DFT results

Formula & Symmetry & Theory & Remark & Result \\
\hline
CuP3Si4 & #9 & r2SCAN & - & unit cell volume 590.1 Å³; number of atoms in the cell 32 \\
Sc3CoNiPt & I4/mmm & HISS & doubtful & unit cell volume (24 atoms) 406.9 Å³ \\
La2ScAlO6 & R-3 & r2SCAN & - & unit cell volume (hexagonal axes) 362.3 Å³; number of formula units Z 3 \\
FePdPt5 & #8 & SevenNet-0 (machine-learned potential) & - & unit cell volume 208.0 Å³; number of formula units Z 2 \\